Computed values

Q: What does r2SCAN+D3(BJ) give for HfSSe [P3m1, trigonal]?
A: The cell volume is 213.8 Å³ and the number of atoms in the cell is 9.

Q: What does vdW-DF3-opt1 give for TaPd [P4/nmm, tetragonal]?
A: The cell volume is 64.95 Å³ and the number of formula units Z is 2.

Q: What does r2SCAN+rVV10 give for NaB<sub>2</sub>F<sub>7</sub> [P1, triclinic]?
A: The unit-cell volume is 118.0 Å³ and the number of formula units Z is 1.

Q: What does DFT-r2SCAN give for BaSn2 [P-3m1]?
A: The cell volume (3 atoms) is 107.8 Å³ and the volume per atom is 35.94 Å³.

Q: What does DFT-PBEsol give for B19 TiPd [Pmma]?
A: The cell volume is 60.38 Å³ and the number of formula units Z is 2.

Q: What does MACE-MPA-0 (machine-learned potential) give for Na<sub>2</sub>In<sub>3</sub>Br<sub>5</sub> [C2/m, monoclinic]?
A: The cell volume is 686.1 Å³ and the number of formula units Z is 2.

Task: estimate the r2SCAN+rVV10 result for AuGeAs [C2, monoclinic].
Answer: unit cell volume 255.7 Å³, number of atoms in the cell 12 and volume per atom 21.31 Å³

Q: What does DFT-r2SCAN give for Gd<sub>2</sub>CuAuGe<sub>2</sub> [Pmn2<sub>1</sub>, orthorhombic]?
A: The volume of the unit cell is 246.7 Å³, the number of formula units Z is 2 and the volume per atom is 20.56 Å³.

Q: What does SCAN give for W2InSi3 [P4mm]?
A: The cell volume V is 89.34 Å³, the number of formula units Z is 1 and the volume per atom is 14.89 Å³.

Task: estimate the r2SCAN+rVV10 result for cadmium polonide [F-43m, cubic].
Answer: unit cell volume (8 atoms) 301.6 Å³

Task: estimate the r2SCAN+rVV10 result for RbBi2 [Fd-3m].
Answer: cell volume V 872.2 Å³ and number of atoms in the cell 24

Q: What does DFT-PBEsol give for Cs2NbOCl5 [I4mm]?
A: The unit cell volume is 526.9 Å³, the number of formula units Z is 2 and the volume per atom is 29.27 Å³.

Q: What does DFT-PBEsol give for ZrTiPbO<sub>2</sub> [Cmcm, orthorhombic]?
A: The unit-cell volume (Z = 4) is 303.2 Å³.

Task: estimate the DFT-r2SCAN result for Mg<sub>2</sub>ZnGeO<sub>4</sub> [C2/m, monoclinic].
Answer: cell volume 166.7 Å³ and number of atoms in the cell 16

Q: What does DFT-PBEsol give for SrAg<sub>4</sub>Au [P-6m2, hexagonal]?
A: The volume of the unit cell (Z = 1) is 125.8 Å³.

Q: What does DFT-r2SCAN give for AlB2-type titanium diboride?
A: The unit cell volume is 25.62 Å³ and the number of formula units Z is 1.

Task: estimate the DFT-HSE06 result for InAl<sub>2</sub>AsSb<sub>2</sub> [P3m1, trigonal].
Answer: unit-cell volume 173.7 Å³ and number of atoms in the cell 6

Q: What does DFT-r2SCAN give for La<sub>3</sub>Mo<sub>2</sub>N<sub>6</sub> [I4/mmm, tetragonal]?
A: The unit-cell volume (Z = 2) is 320.1 Å³.

Task: estimate the DFT-r2SCAN result for NaTl2BiF6 [Fm-3m].
Answer: cell volume (Z = 4) 717.6 Å³

Task: estimate the SevenNet-0 (machine-learned potential) result for USbSe [P4/nmm, tetragonal].
Answer: conventional cell volume 150.5 Å³, number of formula units Z 2 and volume per atom 25.08 Å³

Q: What does DFT-PBEsol give for PtAuSn<sub>4</sub> [P4/mmm, tetragonal]?
A: The unit cell volume is 141.7 Å³ and the number of atoms in the cell is 6.

Task: estimate the DFT-r2SCAN result for WMoRu<sub>2</sub> [I4/mmm, tetragonal].
Answer: cell volume (8 atoms) 117.2 Å³

Task: estimate the rev-vdW-DF2 result for TiGaTa2C4 [P2/m].
Answer: cell volume V 86.04 Å³ and number of formula units Z 1

Task: estimate the DFT-r2SCAN result for Sm2Rh3Ga [R-3m].
Answer: cell volume (hexagonal axes) 327.1 Å³ and number of atoms in the cell 18